Simulation summary

[MACE-MPA-0 (machine-learned potential)] AgIrRu2 in Pmmm, no. 47: lowest zone-centre optic mode frequency (negative when imaginary) = 91.10 cm⁻¹